LiPN2 (space group I-42d), (001) surface, ending in half a plane of N over LiP, from the bulk band edges by hybrid DFT (HSE06) => surface IP 7.27 eV